Calculated properties

Calculations on half-Heusler ZrPtSn with r²SCAN+rVV10 yield a total magnetic moment per formula unit of 0.00 μB.
With DFT-r2SCAN, we obtain for LiV2ReO9 [P3m1] a magnetic moment per formula unit of 0.00 μB.
With DFT-PBE, we obtain for WNi2Si3 [Pmc21, orthorhombic] a net magnetic moment of 0.00 μB/formula unit.
Calculations on NiMnIn2O6 [P21/c, monoclinic] with r²SCAN+U yield a total spin moment of 5.0 μB per formula unit.
Calculations on Ca2YZn [P4mm] with DFT-r2SCAN yield a net moment of 0.87 μB/formula unit.
Calculations on NaNb3O5F6 [C2/c] with r²SCANh yield a net magnetic moment of 0.00 μB per formula unit.
With DFT-PBE, we obtain for Fe2Pt3Pd3 [P4mm] (remark: another spin order may be lower) a magnetic moment per formula unit of 8.56 μB.
Calculations on Na3LaN [P4/mmm, tetragonal] with DFT-r2SCAN yield a total magnetic moment of 0.00 μB/formula unit.
With HSEsol, we obtain for RaGeO3 [P63/mmc, hexagonal] a net magnetic moment of 0.00 μB per formula unit.
With DFT-r2SCAN, we obtain for TiRu2O6 [P21212, orthorhombic] a total magnetic moment of 0.00 μB/formula unit.
With DFT-r2SCAN, we obtain for Fr2GeH6 [Fm-3m] a magnetic moment per formula unit of 0.00 μB.
With HSE06+D3, we obtain for BaZnTe2O7 [Ama2] a magnetic moment of 0.00 μB per formula unit.
Calculations on Al4CON2 [Pmn21, orthorhombic] with DFT-r2SCAN yield a net magnetic moment of 0.00 μB per formula unit.
With revPBE, we obtain for K2RuCl3Br3 [R3m] (remark: another spin order may be lower) a net magnetic moment of 2.00 μB per formula unit.
With r²SCAN-L, we obtain for TiAlCl6 [R-3, rhombohedral] (remark: another spin order may be lower) a net magnetic moment of 1.00 μB per formula unit.
With DFT-r2SCAN, we obtain for Ca2Pd3Ga [R-3m, rhombohedral] a magnetic moment of 0.00 μB/formula unit.